First-principles data

1. Mo$_3$Ta (P4/mmm, #123): r2SCAN meta-GGA entropy (298.15 K) 117.60 J/(mol K)
2. In2Se5 (I4/m): PET-OMAD-S (machine-learned potential) entropy (298.15 K) 285.04 J/(mol K)
3. NiK$_2$Cl$_4$ (P4/mmm, #123): r2SCAN meta-GGA entropy (298.15 K) 256.55 J/(mol K)
4. InAgS$_2$ (P3m1, #156): DFT (PBEsol) entropy (298.15 K) 153.64 J/(mol K)
5. ordered Ge$_{0.75}$Si$_{0.25}$ (R3m, #160): DFT (PBEsol) entropy (298.15 K) 28.60 J/(mol K)
6. Ca$_3$Se$_2$Te (P-3m1, #164): PET-OMAD-S (machine-learned potential) entropy (298.15 K) 223.14 J/(mol K)
7. 2H-AuAlO2 (P63/mmc): r2SCAN meta-GGA entropy (298.15 K) 74.44 J/(mol K)
8. BiMg$_2$CaAs (P3m1, #156): DFT (PBEsol) entropy (298.15 K) 179.05 J/(mol K)